{"compound": "C4H10Cl4HfSe2", "space_group": "P21", "method": "r²SCAN+rVV10", "hole effective mass along [010] [mₑ]": 1.2, "m_h* (∥ a) [mₑ]": 3.0}
{"compound": "InTaN2", "space_group": "I-42d", "system": "(213) surface", "method": "r²SCAN+rVV10", "remark": "perhaps lowered by a distortion", "surface energy per unit area [J/m2]": 0.93}
{"compound": "O4PtZn2", "space_group": "Cmmm", "method": "DFT (LDA)", "remark": "doubtful", "⟨ε_∞⟩": 5.454, "long-wavelength refractive index n_∞ averaged over polarisation directions": 2.335}
{"compound": "Bi3Pt2", "space_group": "P63/mmc", "system": "(10-10) face", "method": "DFT-r2SCAN", "work function φ [eV]": 4.15}
{"compound": "O6Pb2WZn", "space_group": "I4/m", "method": "DFT-r2SCAN", "E_form [eV atom⁻¹]": -1.81}
{"compound": "Ga2S4Zn", "space_group": "P-42m", "method": "DFT-HSE06", "optical dielectric constant": 5.31, "refractive index": 2.30, "optical anisotropy Δn": 0.027, "sub-gap reflectivity R": 0.156, "electronic polarizability α_e [Å³ per formula unit]": 20.4}
{"compound": "Cu3O2(O2)", "space_group": "P-1", "method": "r²SCAN+U+rVV10", "density ρ [g/cm^3]": 5.70}
{"compound": "AuBaSbTe3", "space_group": "P21/m", "system": "(11-1) face, Te termination above Ba", "method": "r²SCAN+rVV10", "surface energy per unit area [J/m2]": 0.41}
{"compound": "CuFSrTe", "space_group": "P4/nmm", "system": "substitutional N impurity at the Te site (N_Te), in the growth that favours it most", "method": "r²SCAN with HSE06 band edges", "E_form at the VBM (q = +1) [eV]": 4.06, "E_form at the VBM (q = 0) [eV]": 3.92, "E_form at the VBM (q = -1) [eV]": 4.61}
{"compound": "alpha-quartz O2Si", "system": "substitutional Al impurity at the Si site paired with a substitutional Hf impurity at the Si site (Al_Si–Hf_Si)", "method": "DFT-HSE06", "remark": "the host may rearrange around Al_Si–Hf_Si(+1)", "charge-state transition level (+/0) referenced to the VBM [eV]": 0.08, "donor ionization energy (+/0) [eV]": 7.70}
{"compound": "Ga5Y2", "space_group": "C2/m", "method": "DFT-r2SCAN", "unscreened Drude plasma frequency ħω_p [eV]": 3.46, "minimum Drude plasma frequency over polarization directions [eV]": 3.05, "lowest-energy plasmon [eV]": 14.28, "solar absorptivity of the opaque material [%]": 45, "luminous transmittance of a 10 nm thick film [%]": 19, "spectral extent of optical hyperbolicity [eV]": 0.00}
{"compound": "AlInP2", "space_group": "P-4m2", "method": "PBEsol, with HSE06's band energies", "acoustic scattering fraction of the p-type resistivity ρ_ac/ρ (nearest 5%) [%]": 15, "momentum scattering time of holes [fs]": 66, "μ_p ∥ c (uniaxial crystal) [cm²/(V s)]": 220, "full-matrix-element hole mobility along the axis where it is largest [cm²/(V s)]": 220, "magnitude of the Seebeck coefficient at a hole concentration of 10¹⁸ cm⁻³ in that model [μV/K]": 420, "HSE06 valence-band density-of-states mass [mₑ]": 0.59}
{"compound": "film of Pt2Si on Si(001), with segregated Cl", "method": "r²SCAN with HSE06 band edges", "remark": "this method failed its lab check", "n-type barrier height [eV]": 0.69, "p-type barrier height [eV]": 0.43}
{"compound": "La3OSn", "space_group": "Pm-3m", "method": "DFT-r2SCAN", "superconducting gap parameter Δ [meV]": 0.66, "relative width of the superconducting gap distribution [%]": 28, "London magnetic penetration depth [nm]": 56, "coherence length [nm]": 89, "renormalized Sommerfeld coefficient γ_0(1 + λ_ep) [mJ/(K² mol of formula units)]": 19, "sum of the spin-up and spin-down DOS at the Fermi energy [per eV per atom]": 0.89}
{"compound": "HgMg2Te4Zn", "space_group": "Aem2", "method": "DFT-r2SCAN", "harmonic mean of the directional hole effective masses [mₑ]": 0.310, "relative energy E_rel (reference: Pm ordering) [meV/atom]": 0.515}
{"compound": "monolayer SnSe2 stacked on monolayer CdPSe3", "method": "r²SCAN+rVV10 with HSE06 band edges", "conduction band offset (SnSe2 relative to CdPSe3) [eV]": -1.179}
{"compound": "Ge3Mg2Rh2", "space_group": "C2/m", "method": "DFT-r2SCAN", "mean atomic volume [Å³/atom]": 16.6}
{"compound": "Nb2P4Si4TaW", "space_group": "I4mm", "method": "DFT-HSE06", "E_form [eV atom⁻¹]": -0.64}
{"compound": "ilmenite-type O3SnZn", "system": "interstitial H (H_i), in the growth that favours it most", "method": "r²SCAN with HSE06 band edges", "formation energy for E_F in the middle of the band gap [eV]": -0.35}
{"compound": "trigonal H3Tm", "method": "GW (G0W0 from HSE06)", "remark": "4f levels left out", "calculated smallest direct gap [eV]": 0.98, "quasiparticle weight at the valence band maximum": 0.81, "Z(CBM)": 0.83}
{"compound": "FeIr6Ru", "space_group": "P4/mmm", "method": "DFT-r2SCAN", "elastic stiffness C11 [GPa]": 552, "elastic stiffness C12 [GPa]": 237, "elastic stiffness C13 [GPa]": 225, "elastic stiffness C33 [GPa]": 536, "elastic stiffness C44 [GPa]": 246, "elastic stiffness C66 [GPa]": 258}
{"compound": "In12Pt7Sr2", "space_group": "P-6", "system": "(21-31) face", "method": "RPBE", "*CH3 adsorption energy ΔE from RPBE [eV]": 0.74}
{"compound": "CCr2Mo", "space_group": "Cmcm", "method": "DFT-r2SCAN", "mean atomic volume [Å³/atom]": 10.5}
{"compound": "largely disordered LaPt on Al2O3, with 4.5 interfacial O atoms per nm²", "method": "DFT-r2SCAN", "remark": "a learned potential made the glass", "work function of the metal surface exposed by separating the interface [eV]": 2.848}